formula, space group, theory, result
LiPuAs2, Pm, r2SCAN, hull distance 0.0 meV/atom; E_coh 3.65 eV/atom; N(EF) 0.13 per eV per atom; Sommerfeld constant without mass enhancement 1.20 mJ/(mol K²); ρ 8.16 g/cc; formation enthalpy with spin-orbit coupling -1.003 eV/atom
Sr6RhGa2, P-62m, r2SCAN, hull distance 85 meV/atom; E_coh 2.69 eV/atom; N(EF) 0.44 per eV per atom; Sommerfeld constant without mass enhancement 9.36 mJ/(mol K²); ρ 4.15 g/cc